DFT results

Mg3Ru2CuSn3 (#189) by r²SCAN → E_hull 93 meV/atom, cohesive energy per atom 3.60 eV per atom, total DOS at the Fermi energy 0.41 per eV per atom, band-structure Sommerfeld coefficient γ_band 8.73 mJ/(mol K²), ρ_calc 7.36 g/cc, energy of formation including the spin-orbit interaction -0.112 eV per atom